formula  symmetry  theory  remark  result
2H-TaSe<sub>2</sub>  -  PBE+D3(BJ)  -  cell volume (Z = 2) 129.0 Å³
ordered YIn<sub>0.5</sub>Ga<sub>0.5</sub>O<sub>3</sub>  R3  PBEsol  -  unit-cell volume (hexagonal axes) 380.9 Å³; number of atoms in the cell 30; volume per atom 12.70 Å³
GaCdPt<sub>2</sub>  P4/mmm  TM  -  unit cell volume 62.47 Å³; number of formula units Z 1
3R-InCuO<sub>2</sub>  -  MACE-MPA-0 (machine-learned potential)  -  unit-cell volume (hexagonal axes, Z = 3) 172.8 Å³
ordered W<sub>0.5</sub>Mo<sub>0.5</sub>S<sub>2</sub>  Amm2  r²SCAN+rVV10  -  unit cell volume 220.6 Å³; number of atoms in the cell 12
bcc Fe  -  r²SCAN  -  unit cell volume (2 atoms) 23.43 Å³; volume per atom 11.71 Å³
chalcopyrite InAgSe<sub>2</sub>  I-42d  SevenNet-l3i5 (machine-learned potential)  -  unit cell volume (16 atoms) 464.7 Å³
TiO<sub>2</sub>  P3<sub>2</sub>21  PET-OMat-S (machine-learned potential)  -  unit cell volume 182.1 Å³; number of formula units Z 3
AlKS<sub>2</sub>  Pna2<sub>1</sub>  r²SCAN  -  cell volume V (16 atoms) 406.6 Å³
NiCo<sub>3</sub>Ge<sub>2</sub>Si<sub>2</sub>  Pm  PBEsol  -  unit cell volume 97.25 Å³; number of atoms in the cell 8; volume per atom 12.16 Å³
InK<sub>2</sub>H<sub>5</sub>  P4/mmm  HSE06  -  conventional cell volume 144.4 Å³; number of atoms in the cell 8
BaI<sub>2</sub>O<sub>6</sub>  C2/c  SevenNet-l3i5 (machine-learned potential)  doubtful: it relaxed to a cell whose proportions differ from the given one's by over 8%  cell volume V (36 atoms) 722.5 Å³
Pd2AuAg  C2/m  vdW-DF-cx  -  cell volume (8 atoms) 126.4 Å³; volume per atom 15.80 Å³
NbW<sub>3</sub>C<sub>3</sub>  Cm  PBE  -  conventional cell volume 162.7 Å³; number of atoms in the cell 14; volume per atom 11.62 Å³
3C-GaP  -  r²SCAN  -  cell volume (Z = 4) 161.7 Å³; volume per atom 20.22 Å³
Rh<sub>5</sub>Sc<sub>4</sub>Y  P4/mmm  r²SCAN  -  unit cell volume (10 atoms) 172.0 Å³
RuSbS  P21/c  PET-OMAD-S (machine-learned potential)  -  unit-cell volume 216.7 Å³; number of atoms in the cell 12
Ge2SSe  Pmc21  rVV10  -  unit cell volume 189.6 Å³; number of formula units Z 2
Rb<sub>2</sub>HOCl  P2<sub>1</sub>/m  LDA  -  volume of the conventional unit cell (10 atoms) 216.6 Å³; volume per atom 21.66 Å³
MnZr<sub>5</sub>Sb<sub>2</sub>  I4/mcm  PBEsol  -  volume of the conventional unit cell 658.7 Å³; number of formula units Z 4; volume per atom 20.59 Å³
rock salt LaSe  -  PBEsol  -  unit cell volume 218.1 Å³; number of atoms in the cell 8; volume per atom 27.26 Å³
Cu<sub>3</sub>InS<sub>2</sub>  C2/m  LDA  -  cell volume V (Z = 4) 393.7 Å³
Ga<sub>2</sub>Cu<sub>3</sub>Ni<sub>3</sub>  Pmmm  HSE06  -  cell volume (8 atoms) 93.81 Å³
HfMgO<sub>3</sub>  R3c  r²SCAN  -  conventional cell volume (hexagonal axes, Z = 6) 337.3 Å³; volume per atom 11.24 Å³
CdSb<sub>2</sub>O<sub>6</sub>  P-31m  r²SCAN+rVV10  -  unit cell volume 114.2 Å³; number of atoms in the cell 9; volume per atom 12.69 Å³
NbZrN<sub>2</sub>  P4/mmm  PBE  -  volume of the conventional unit cell (4 atoms) 45.77 Å³; volume per atom 11.44 Å³
ordered W<sub>0.8</sub>Mo<sub>0.2</sub>  C2/m  PBE  -  volume of the conventional unit cell 159.7 Å³; number of atoms in the cell 10
Ti2Mo2S5Se3  P3m1  HSE06+D3(BJ)  -  volume of the conventional unit cell (12 atoms) 218.1 Å³; volume per atom 18.17 Å³
ScLaRb<sub>2</sub>S<sub>4</sub>  P-3m1  optB88-vdW  -  cell volume V 221.1 Å³; number of formula units Z 1
CaRbBrI<sub>2</sub>  P2<sub>1</sub>/m  MACE-MPA-0 (machine-learned potential)  -  cell volume V (10 atoms) 440.9 Å³
MoTa<sub>7</sub>Ba<sub>8</sub>O<sub>16</sub>N<sub>8</sub>  P4mm  r²SCAN  -  unit cell volume (40 atoms) 569.2 Å³
CsAsF<sub>4</sub>  C2  HSE06  -  unit cell volume 267.3 Å³; number of formula units Z 2